With r²SCAN, we obtain for Al8PdIr2 [Immm] a 5d-projected local density of states at the Fermi level per eV per iridium atom of 0.20, a 4d-projected local density of states at the Fermi level per eV per palladium atom of 0.16 and a 3p-projected local density of states at the Fermi level per eV per aluminum atom of 0.17.